We ran DFT (r2SCAN) on V$_9$Fe$_3$Ga$_4$ [Pm] and found that its plasma frequency is 1.73 eV, its rms Fermi velocity is 1.56 ×10⁵ m/s, its resistivity times mean free path is 29.5 ×10⁻¹⁶ Ω m², its lowest plasma frequency is 1.56 eV, its highest plasma frequency is 1.96 eV and its resistivity times mean free path along best axis is 24.8 ×10⁻¹⁶ Ω m².
We ran DFT (r2SCAN) on Cu$_2$AsS$_3$ [Cc] and found that its plasma frequency is 1.87 eV, its rms Fermi velocity is 1.96 ×10⁵ m/s, its resistivity times mean free path is 29.7 ×10⁻¹⁶ Ω m², its lowest plasma frequency is 1.73 eV, its highest plasma frequency is 2.06 eV and its resistivity times mean free path along best axis is 25.6 ×10⁻¹⁶ Ω m².
When GdPa$_2$O$_6$ [Immm] is calculated with DFT (r2SCAN), the plasma frequency is 1.30 eV, the rms Fermi velocity is 1.59 ×10⁵ m/s, the resistivity times mean free path is 47.8 ×10⁻¹⁶ Ω m², the lowest plasma frequency is 0.84 eV, the highest plasma frequency is 1.79 eV and the resistivity times mean free path along best axis is 25.7 ×10⁻¹⁶ Ω m².
We ran DFT (r2SCAN) on Ti$_2$NiP$_5$ [Pnma] and found that its plasma frequency is 2.63 eV, its rms Fermi velocity is 4.02 ×10⁵ m/s, its resistivity times mean free path is 31.1 ×10⁻¹⁶ Ω m², its lowest plasma frequency is 1.56 eV, its highest plasma frequency is 3.37 eV and its resistivity times mean free path along best axis is 19.2 ×10⁻¹⁶ Ω m².
We ran DFT (r2SCAN) on WMo3 [Fm-3m] and found that its plasma frequency is 7.37 eV, its rms Fermi velocity is 8.06 ×10⁵ m/s and its resistivity times mean free path is 7.77 ×10⁻¹⁶ Ω m².
When Mg$_3$ZrRh$_4$ [P4/mmm] is calculated with DFT (r2SCAN), the plasma frequency is 5.04 eV, the rms Fermi velocity is 6.46 ×10⁵ m/s, the resistivity times mean free path is 12.9 ×10⁻¹⁶ Ω m², the lowest plasma frequency is 5.01 eV, the highest plasma frequency is 5.06 eV and the resistivity times mean free path along best axis is 12.7 ×10⁻¹⁶ Ω m².
We ran DFT (r2SCAN) on Ba$_2$Au$_4$GeSi$_3$ [P$\bar{4}$m2] and found that its plasma frequency is 4.80 eV, its rms Fermi velocity is 6.77 ×10⁵ m/s, its resistivity times mean free path is 15.1 ×10⁻¹⁶ Ω m², its lowest plasma frequency is 3.32 eV, its highest plasma frequency is 5.39 eV and its resistivity times mean free path along best axis is 11.8 ×10⁻¹⁶ Ω m².
When La3RuCu [C2/m] is calculated with DFT (r2SCAN), the plasma frequency is 2.27 eV, the rms Fermi velocity is 2.87 ×10⁵ m/s, the resistivity times mean free path is 29.8 ×10⁻¹⁶ Ω m², the lowest plasma frequency is 2.05 eV, the highest plasma frequency is 2.50 eV and the resistivity times mean free path along best axis is 24.4 ×10⁻¹⁶ Ω m².